Computed values

* Ti3Cu2 in I4/mmm, interstitial N: revTPSS N–host binding energy for a single guest atom 3.82 eV, relaxation volume of one N interstitial 5.5 Å³, total magnetic moment of the cell with one extra N atom relative to the pristine cell 0.00 μ_B